{"formula": "HoSI", "sg": "No. 59", "xc": "optPBE-vdW", "volume of the unit cell (6 atoms) [Å³]": 209.7, "volume per atom [Å³]": 34.95}
{"formula": "RbTl2VS4", "sg": "I-42m", "xc": "GGA-PBE", "cell volume V (Z = 2) [Å³]": 475.2, "volume per atom [Å³]": 29.70}
{"formula": "CuNiF4", "sg": "No. 7", "xc": "r²SCAN+U", "volume of the unit cell (12 atoms) [Å³]": 133.4}
{"formula": "Sb2Cl3Br3", "sg": "No. 6", "xc": "PBE+D3(BJ)", "volume of the conventional unit cell [Å³]": 530.0, "number of formula units Z": 2, "volume per atom [Å³]": 33.12}